Simulation summary

| Compound | Symmetry | Method | Result |
|---|---|---|---|
| Sb3ScTe6 | R-3m | AMSET without the carriers' screening of phonons (r²SCAN's bands fitted to HSE06's, with spin-orbit coupling) | relative contribution of polar optical phonons to electron scattering in the pure crystal at 900 K 97 %; ratio of the maximum n-type power factor along the best axis to the worst-axis power factor at the same carrier concentration (AMSET, 900 K) 12.9; maximum n-type power factor along the best axis at 900 K (AMSET) 28.6 μW/(cm K²); electrical conductivity at an electron concentration of 10¹⁹ cm⁻³ and 900 K (AMSET) 22 S/cm; AMSET-calculated mobility at 900 K for an electron concentration of 10¹⁹ cm⁻³ 13 cm2/V·s |
| AlSrZn11 | C2/m | DFT (r2SCAN) | G-modulus 54.3 GPa; modulus of elasticity in tension 132 GPa; Poisson's ratio σ 0.21; mass density 6.65 g/cc; bulk modulus 76.2 GPa; universal anisotropy factor A_U 0.17 |